formula  symmetry  functional  result
B1 F1 N2 Sr2  Pnma  r2SCAN+rVV10  cell volume (Z = 4) 388.1 Å³
Au2 Ba6 Pd1  Pnnm  r2SCAN  cell volume V (18 atoms) 864.9 Å³
Cu4 Rh1  I4/m  HSE06  unit cell volume (Z = 2) 123.5 Å³
scheelite-type YVO$_{4}$  -  PET-OMat-S (machine-learned potential)  conventional cell volume 292.3 Å³; number of formula units Z 4
Bi1 La3 O7  Cmcm  r2SCAN  conventional cell volume (44 atoms) 703.6 Å³
Ge1 Ni1 Pt1 Si1  P4mm  PET-OMat-S (machine-learned potential)  volume of the unit cell 56.77 Å³; number of formula units Z 1
As1 Nb1  I4$_{1}$md  PBEsol  cell volume V 137.2 Å³; number of formula units Z 4; volume per atom 17.15 Å³
Cd8 S4 Se3 Te1  P3m1  PBE  volume of the conventional unit cell 458.5 Å³; number of atoms in the cell 16
Co1 La1 O3  C2/c  r2SCANh  volume of the conventional unit cell 227.0 Å³; number of formula units Z 4; volume per atom 11.35 Å³
C1 N3 Ta4  R-3m  CHGNet 0.3.0 (machine-learned potential)  conventional cell volume (hexagonal axes) 263.9 Å³; number of formula units Z 3
Al4 Ni3 Rh1  P4/mmm  SevenNet-0 (machine-learned potential)  volume of the unit cell (8 atoms) 99.59 Å³
Cu4 Mn1 Zr1  F-43m  LDA  cell volume V 308.0 Å³; number of formula units Z 4
Ba1 Te1  P6$_{3}$/mmc  r2SCAN  unit-cell volume 175.1 Å³; number of formula units Z 2; volume per atom 43.78 Å³
Ag2Cu7O8  P2/m  r2SCAN  volume of the unit cell 219.6 Å³; number of atoms in the cell 17; volume per atom 12.92 Å³
Ag4 Ga3 O8 Zn1  R-3m  r2SCAN  unit-cell volume (hexagonal axes, 48 atoms) 576.0 Å³
Ir1 Mg1 Y2  P4/mmm  r2SCAN  cell volume V 96.00 Å³; number of atoms in the cell 4; volume per atom 24.00 Å³
Fr2MgTe2  Ibam  PET-MAD-S 1.6 (machine-learned potential)  unit cell volume 929.3 Å³; number of formula units Z 4
WP2  C2/m  PBEsol  conventional cell volume 173.0 Å³; number of formula units Z 4
Cu1 Ir1 S3  Cmc2$_{1}$  r2SCANh  unit cell volume (Z = 4) 321.4 Å³
Rh2SiSe5  Pbam  r2SCAN+rVV10  unit-cell volume (32 atoms) 667.8 Å³; volume per atom 20.87 Å³
Pd1 Sb2  Pnnm  r2SCAN  volume of the conventional unit cell (6 atoms) 143.6 Å³; volume per atom 23.93 Å³
Al1 Ge1 P1  P3m1  HSE06  unit cell volume 128.5 Å³; number of atoms in the cell 6
I2 K4 Se2 Sr1  P4/mmm  PET-OMat-S (machine-learned potential)  volume of the conventional unit cell (Z = 1) 430.9 Å³
Fe3 O4  I4$_{1}$/amd  r2SCAN+U  unit cell volume 306.0 Å³; number of atoms in the cell 28
MnAu3Sn4  P3m1  r2SCAN  conventional cell volume 185.5 Å³; number of atoms in the cell 8
Mg1 Ru1 Sc4  P4/mmm  r2SCAN  unit cell volume 130.2 Å³; number of atoms in the cell 6; volume per atom 21.70 Å³
Br2 Cd1 Cl2 Rb2  I4/mmm  PBEsol  unit cell volume 454.7 Å³; number of atoms in the cell 14
SrOs4Sb12  Im-3  PBE  volume of the unit cell (34 atoms) 843.1 Å³
C$_{10}$H$_{18}$Br$_{2}$Sb$_{4}$Te$_{2}$Sn  P-1  rVV10  conventional cell volume (37 atoms) 578.6 Å³; volume per atom 15.64 Å³
Li3FeS4  I-42m  PBE  volume of the conventional unit cell 318.2 Å³; number of formula units Z 2
BeCdGe2As4  I-4  MACE-MPA-0 (machine-learned potential)  volume of the unit cell 372.3 Å³; number of formula units Z 2; volume per atom 23.27 Å³
B6N5Sb  Pmm2  PBEsol  cell volume V (12 atoms) 90.74 Å³